First-principles data

We ran revPBE on orthorhombic Ba3Gd2P4S16 in Pbcn, no. 60 and found that its unit-cell volume (100 atoms) is 2755 Å³ and its volume per atom is 27.55 Å³. We ran GGA-PBEsol on tetragonal FeCo2Ga4 in I4/mmm, no. 139 and found that its unit-cell volume is 182.1 Å³ and its number of formula units Z is 2. We ran r2SCAN+rVV10 on triclinic Mg2MoSe3 in P-1, no. 2 and found that its unit-cell volume is 749.5 Å³ and its number of formula units Z is 6. When trigonal BeSi4Te in P3m1, no. 156 is calculated with r2SCAN+rVV10, the unit-cell volume (6 atoms) is 125.0 Å³. We ran MS-B86bl on tetragonal Ti2ZnPb in P4/mmm, no. 123 and found that its unit-cell volume is 71.21 Å³ and its number of atoms in the cell is 4. When Cs2Cd2SbBi in P4mm is calculated with PET-OMat-S (machine-learned potential), the unit-cell volume (Z = 1) is 236.9 Å³. We ran GGA-PBE on orthorhombic Au3Ag in Pmmn, no. 59 and found that its unit-cell volume (8 atoms) is 146.6 Å³. We ran LDA on rhombohedral InB3Sb4 in R3m, no. 160 and found that its unit-cell volume (hexagonal axes) is 499.7 Å³ and its number of atoms in the cell is 24. When monoclinic lanthanum dititanate is calculated with HSE, the unit-cell volume (Z = 4) is 557.0 Å³. We ran BEEF-vdW on hexagonal TaSiC2 in P63mc, no. 186 and found that its unit-cell volume is 99.36 Å³, its number of atoms in the cell is 8 and its volume per atom is 12.42 Å³. We ran r2SCAN+D3(BJ) on rhombohedral Sn3S2SeTe3 in R3, no. 146 and found that its unit-cell volume (hexagonal axes) is 761.7 Å³, its number of atoms in the cell is 27 and its volume per atom is 28.21 Å³. When cubic Sr4BrCl7 in P-43m, no. 215 is calculated with PET-OMAD-S (machine-learned potential), the unit-cell volume is 337.1 Å³, the number of formula units Z is 1 and the volume per atom is 28.10 Å³. We ran r²SCAN on Zn3AlGa4 in R-3m and found that its unit-cell volume (hexagonal axes) is 389.5 Å³ and its number of formula units Z is 3. We ran AM05 on alpha-beryllium hydride and found that its unit-cell volume is 272.5 Å³ and its number of atoms in the cell is 36. When orthorhombic K2AgAuC4 in Pmmm, no. 47 is calculated with SevenNet-0 (machine-learned potential), the unit-cell volume is 209.0 Å³ and the number of formula units Z is 1. When Ta2NbCN2 in Amm2 is calculated with PET-OMat-S (machine-learned potential), the unit-cell volume (12 atoms) is 141.3 Å³. We ran r²SCAN on trigonal KSc3Hf2N6 in P-3m1, no. 164 and found that its unit-cell volume is 151.1 Å³, its number of atoms in the cell is 12 and its volume per atom is 12.59 Å³. We ran HSE on monoclinic GaAl2GeO5N in Cm, no. 8 and found that its unit-cell volume (Z = 2) is 196.4 Å³. We ran GGA-PBE on βII-lithium iron silicate and found that its unit-cell volume (Z = 2) is 169.0 Å³. We ran r2SCANh on FeIn2GaO6 in R3 and found that its unit-cell volume (hexagonal axes, 30 atoms) is 335.1 Å³ and its volume per atom is 11.17 Å³. When zinc-blende magnesium sulfide is calculated with r2SCAN+D3(BJ), the unit-cell volume is 178.9 Å³, the number of formula units Z is 4 and the volume per atom is 22.37 Å³. We ran r²SCAN on chalcopyrite BeSiAs2 and found that its unit-cell volume (Z = 4) is 303.5 Å³. When Na2SrPbCl6 in R3 is calculated with WC, the unit-cell volume (hexagonal axes) is 858.2 Å³ and the number of atoms in the cell is 30. We ran r²SCAN on tetragonal NiIr in P4/mmm, no. 123 and found that its unit-cell volume is 24.92 Å³, its number of atoms in the cell is 2 and its volume per atom is 12.46 Å³.